First-principles data

1. CdS in P6<sub>3</sub>/mmc: revPBE+D3(BJ) cell volume (Z = 2) 79.88 Å³
2. KNa<sub>3</sub>Zr<sub>2</sub>Se<sub>6</sub> in C2/m: r²SCAN+rVV10 unit cell volume 595.2 Å³, number of formula units Z 2